[SevenNet-l3i5 (machine-learned potential)] HfZrO4 in Pmmn: unit cell volume = 138.1 Å³, number of atoms in the cell = 12, volume per atom = 11.51 Å³
[r2SCAN] PbFCl-type SrBrF: unit cell volume (6 atoms) = 131.6 Å³
[r2SCAN] VMnOs4Ge2 in P4/mmm: unit cell volume (Z = 1) = 109.0 Å³
[PBEsol] TlYbO2 in R-3m: unit cell volume (hexagonal axes, 12 atoms) = 188.9 Å³, volume per atom = 15.74 Å³
[PBE] TaNbS5 in Amm2: unit cell volume = 346.2 Å³, number of formula units Z = 2
[r2SCAN] CrCo6Ga in Fm-3m: unit cell volume = 361.6 Å³, number of formula units Z = 4
[rVV10] AsSBr in P-1: unit cell volume = 155.3 Å³, number of formula units Z = 2, volume per atom = 25.88 Å³
[M06-SX] GaBSi4P2 in I-4: unit cell volume = 275.1 Å³, number of atoms in the cell = 16
[r2SCAN] BaIn3Bi in I4mm: unit cell volume (Z = 2) = 331.4 Å³
[r2SCAN] Ag4ZnGa4 in I4/mmm: unit cell volume = 301.3 Å³, number of formula units Z = 2
[PET-OMAD-S (machine-learned potential)] Cu2ZnTiS4 in I-42m: unit cell volume = 293.4 Å³, number of formula units Z = 2, volume per atom = 18.34 Å³
[r2SCAN] MoB2 in P6_3/mmc: unit cell volume (Z = 2) = 57.18 Å³, volume per atom = 9.530 Å³
[r2SCAN] V4TiNbGa4 in P4/m: unit cell volume = 147.8 Å³, number of formula units Z = 1
[r2SCAN+rVV10] K2Zr7Cl18 in P-1: unit cell volume (Z = 1) = 661.2 Å³, volume per atom = 24.49 Å³
[PET-OMat-S (machine-learned potential)] AlGa3N4 in P3m1: unit cell volume (8 atoms) = 91.76 Å³
[PBE0] SrBrF5 in P-1: unit cell volume (14 atoms) = 263.3 Å³